First-principles data

- a-O-In-Ga-Zn (14.3 at.% In, 14.3 at.% Ga and 14.3 at.% Zn, balance O), interstitial Cl atom (Cl_{i}), arithmetic mean over sites: HSE06 hybrid DFT (remark: this method missed its lab check; a learned potential made the glass; only 1 of 6 sites gave a value) vertical level above valence band (charge 0 to +1) -0.26 eV, vertical level below conduction band (charge 0 to +1) 3.03 eV
- a-O-Te (33.3 at.% Te, balance O), As substitutional on Te (As_{Te}), arithmetic mean over sites: HSE06 hybrid DFT (remark: this method missed its lab check; a learned potential made the glass; only 1 of 6 sites gave a value) vertical level above valence band (charge -1 to 0) 0.00 eV, vertical level below conduction band (charge -1 to 0) 3.87 eV
- a-O-Zr-Si (16.7 at.% Zr and 16.7 at.% Si, balance O), interstitial Cu atom (Cu_{i}), arithmetic mean over sites: HSE06 hybrid DFT (remark: this method missed its lab check; a learned potential made the glass; only 1 of 6 sites gave a value) vertical level above valence band (charge +3 to +2) 1.55 eV, vertical level below conduction band (charge +3 to +2) 4.10 eV, vertical level above valence band (charge 0 to -1) 5.61 eV, vertical level below conduction band (charge 0 to -1) 0.00 eV
- a-O-Zr (33.3 at.% Zr, balance O), Ga substitutional on Zr (Ga_{Zr}), arithmetic mean over sites: HSE06 hybrid DFT (remark: this method missed its lab check; a learned potential made the glass; only 2 of 6 sites gave a value) vertical level above valence band (charge -2 to -3) 5.24 eV, vertical level below conduction band (charge -2 to -3) -0.08 eV
- amorphous Si2N2O, Bi on Si's site, mean over sites: HSE06 hybrid DFT (remark: this method missed its lab check in oxides; a learned potential made the glass) vertical level above valence band (charge +1 to 0) 3.22 eV, vertical level below conduction band (charge +1 to 0) 1.43 eV, vertical level above valence band (charge 0 to -1) 2.42 eV, vertical level below conduction band (charge 0 to -1) 2.25 eV, vertical level above valence band (charge -2 to -1) 2.62 eV, vertical level below conduction band (charge -2 to -1) 2.07 eV
- a-O-La-Hf (18.2 at.% La and 18.2 at.% Hf, balance O), Ru substitutional on Hf (Ru_{Hf}), arithmetic mean over sites: HSE06 hybrid DFT (remark: this method missed its lab check; a learned potential made the glass) vertical level above valence band (charge 0 to -1) 3.88 eV, vertical level below conduction band (charge 0 to -1) 1.45 eV, vertical level above valence band (charge -1 to 0) 1.68 eV, vertical level below conduction band (charge -1 to 0) 3.65 eV, vertical level above valence band (charge -1 to -2) 4.54 eV, vertical level below conduction band (charge -1 to -2) 0.79 eV
- a-O-Al-Hf (25 at.% Al and 12.5 at.% Hf, balance O), Lu substitutional on Hf (Lu_{Hf}), arithmetic mean over sites: HSE06 hybrid DFT (remark: this method missed its lab check; a learned potential made the glass) vertical level above valence band (charge 0 to -1) 2.63 eV, vertical level below conduction band (charge 0 to -1) 3.05 eV
- a-O-Al (40 at.% Al, balance O), interstitial Zn atom (Zn_{i}), arithmetic mean over sites: HSE06 hybrid DFT (remark: this method missed its lab check; a learned potential made the glass) vertical level above valence band (charge +1 to +2) 1.58 eV, vertical level below conduction band (charge +1 to +2) 3.89 eV, vertical level above valence band (charge +1 to 0) 4.87 eV, vertical level below conduction band (charge +1 to 0) 0.59 eV, vertical level above valence band (charge 0 to +1) 1.57 eV, vertical level below conduction band (charge 0 to +1) 3.89 eV
- a-O-La (40 at.% La, balance O), interstitial Ag atom (Ag_{i}), arithmetic mean over sites: HSE06 hybrid DFT (remark: this method missed its lab check; a learned potential made the glass) vertical level above valence band (charge 0 to -1) 3.89 eV, vertical level below conduction band (charge 0 to -1) 0.85 eV, vertical level above valence band (charge -1 to 0) 1.66 eV, vertical level below conduction band (charge -1 to 0) 3.08 eV
- a-O-Hf-Si (16.7 at.% Hf and 16.7 at.% Si, balance O), Cd substitutional on Si (Cd_{Si}), arithmetic mean over sites: HSE06 hybrid DFT (remark: this method missed its lab check; a learned potential made the glass) vertical level above valence band (charge -1 to -2) 4.01 eV, vertical level below conduction band (charge -1 to -2) 1.92 eV, vertical level above valence band (charge -2 to -1) 0.79 eV, vertical level below conduction band (charge -2 to -1) 5.15 eV
- amorphous Si3N4, Cl on N's site, mean over sites: HSE06 hybrid DFT (remark: this method missed its lab check in oxides; a learned potential made the glass; only 1 of 6 sites gave a value) vertical level above valence band (charge 0 to +1) -0.13 eV, vertical level below conduction band (charge 0 to +1) 4.56 eV, vertical level above valence band (charge -1 to 0) 0.56 eV, vertical level below conduction band (charge -1 to 0) 3.63 eV
- a-Al-N (50 at.% N, balance Al), interstitial B atom (B_{i}), arithmetic mean over sites: HSE06 hybrid DFT (remark: this method missed its lab check in oxides; a learned potential made the glass) vertical level above valence band (charge +2 to +3) 0.17 eV, vertical level below conduction band (charge +2 to +3) 3.38 eV, vertical level above valence band (charge +2 to +1) 2.94 eV, vertical level below conduction band (charge +2 to +1) 0.60 eV
- a-O-Sn (33.3 at.% Sn, balance O), As substitutional on Sn (As_{Sn}), arithmetic mean over sites: HSE06 hybrid DFT (remark: this method missed its lab check; a learned potential made the glass; only 1 of 6 sites gave a value) vertical level above valence band (charge 0 to -1) 2.88 eV, vertical level below conduction band (charge 0 to -1) -0.58 eV
- a-O-Nb (28.6 at.% Nb, balance O), Pb substitutional on Nb (Pb_{Nb}), arithmetic mean over sites: HSE06 hybrid DFT (remark: this method missed its lab check; a learned potential made the glass) vertical level above valence band (charge 0 to -1) 2.59 eV, vertical level below conduction band (charge 0 to -1) 1.76 eV, vertical level above valence band (charge -1 to -2) 4.21 eV, vertical level below conduction band (charge -1 to -2) 0.12 eV, vertical level above valence band (charge -2 to -1) 1.61 eV, vertical level below conduction band (charge -2 to -1) 2.74 eV
- a-O-Hf (33.3 at.% Hf, balance O), interstitial Co atom (Co_{i}), arithmetic mean over sites: HSE06 hybrid DFT (remark: this method missed its lab check; a learned potential made the glass; only 1 of 5 sites gave a value) vertical level above valence band (charge +3 to +4) -0.80 eV, vertical level below conduction band (charge +3 to +4) 6.35 eV
- a-O-Si-N (36.4 at.% Si and 18.2 at.% N, balance O), Sn substitutional on Si (Sn_{Si}), arithmetic mean over sites: HSE06 hybrid DFT (remark: this method missed its lab check in oxides; a learned potential made the glass; HSE06 spreads holes too much in silica; often inside a band) vertical level above valence band (charge -1 to -2) 5.29 eV, vertical level below conduction band (charge -1 to -2) 0.17 eV
- a-O-Al-Mg (28.6 at.% Al and 14.3 at.% Mg, balance O), interstitial Ag atom (Ag_{i}), arithmetic mean over sites: HSE06 hybrid DFT (remark: this method missed its lab check; a learned potential made the glass; often inside a band) vertical level above valence band (charge 0 to -1) 5.28 eV, vertical level below conduction band (charge 0 to -1) -0.11 eV
- a-O-Ti (33.3 at.% Ti, balance O), Re substitutional on Ti (Re_{Ti}), arithmetic mean over sites: HSE06 hybrid DFT (remark: this method missed its lab check; a learned potential made the glass; only 1 of 6 sites gave a value) vertical level above valence band (charge 0 to -1) 4.17 eV, vertical level below conduction band (charge 0 to -1) 0.02 eV
- a-O-Ga (40 at.% Ga, balance O), Nb substitutional on Ga (Nb_{Ga}), arithmetic mean over sites: HSE06 hybrid DFT (remark: this method missed its lab check; a learned potential made the glass; only 1 of 6 sites gave a value) vertical level above valence band (charge +2 to +1) 4.11 eV, vertical level below conduction band (charge +2 to +1) -0.32 eV